Simulation summary

Ba2TiTaO6 [P4/mmm] / r2SCAN / unit cell volume: 133.3 Å³ / number of formula units Z: 1
diantimony pentoxide (Sb2O5) [Cmmm, #65] / SevenNet-0 (machine-learned potential) / cell volume V: 197.7 Å³ / number of formula units Z: 2
Ba2HfBiO6 [P-1] / SevenNet-0 (machine-learned potential) (remark: doubtful) / unit cell volume (Z = 1): 161.3 Å³ / volume per atom: 16.13 Å³
Ti2LuLaO7 [P21, #4] / r2SCAN+U / volume of the conventional unit cell: 530.6 Å³ / number of atoms in the cell: 44 / volume per atom: 12.06 Å³
Cd2AgZr [P4/mmm, #123] / MACE-MPA-0 (machine-learned potential) / cell volume V: 84.59 Å³ / number of formula units Z: 1
V4KO5 [P1, #1] / r2SCAN+U / unit-cell volume: 220.6 Å³ / number of atoms in the cell: 20 / volume per atom: 11.03 Å³
SmK3Sb2 [Ibam, #72] / r2SCAN+rVV10 / unit cell volume (24 atoms): 1026 Å³
HfO2 [P42/nmc] / PET-OMAD-S (machine-learned potential) / volume of the unit cell: 65.18 Å³ / number of formula units Z: 2 / volume per atom: 10.86 Å³